First-principles data

We ran r2SCAN+rVV10 on ThAsTe [P4/nmm] and found that its DOS at the Fermi level (SOC included) is 0.20 per eV per atom.
When La10Bi3Sb3 [P-62m] is calculated with r2SCAN+rVV10, the DOS at the Fermi level (SOC included) is 0.68 per eV per atom.
We ran r2SCAN on Y2FeIr4Si3 (yttrium iron iridium silicide) [P-4m2] and found that its DOS at the Fermi level (SOC included) is 0.48 per eV per atom and its spin-orbit-corrected cohesive energy E_coh is 6.24 eV per atom.
We ran r2SCAN on La4IrSi3 [Pmm2] and found that its DOS at the Fermi level (SOC included) is 0.72 per eV per atom and its spin-orbit-corrected cohesive energy E_coh is 5.27 eV per atom.
We ran r2SCAN on K2SrSn4 intermetallic [C2/c] and found that its DOS at the Fermi level (SOC included) is 0.12 per eV per atom.
When U2Ti [P6/mmm] is calculated with r2SCAN, the DOS at the Fermi level (SOC included) is 1.40 per eV per atom.
When HfNi4P2 (hafnium nickel phosphide) [P42/mnm] is calculated with r2SCAN, the DOS at the Fermi level (SOC included) is 0.77 per eV per atom and the spin-orbit-corrected cohesive energy E_coh is 5.24 eV per atom.
We ran r2SCAN on Hf2CoZn intermetallic [P4/mmm] and found that its DOS at the Fermi level (SOC included) is 0.84 per eV per atom and its spin-orbit-corrected cohesive energy E_coh is 4.84 eV per atom.
We ran r2SCAN on Sr2AgAu [Pmc21] and found that its DOS at the Fermi level (SOC included) is 0.49 per eV per atom.
When Cs5NpSe6 [C2/m] is calculated with r2SCAN+rVV10, the DOS at the Fermi level (SOC included) is 0.72 per eV per atom.
We ran r2SCAN on BaPdIn2Sn [I4mm] and found that its DOS at the Fermi level (SOC included) is 0.41 per eV per atom.
We ran r2SCAN on Ti5TaAl4 intermetallic [P4/mmm] and found that its DOS at the Fermi level (SOC included) is 0.61 per eV per atom and its spin-orbit-corrected cohesive energy E_coh is 4.81 eV per atom.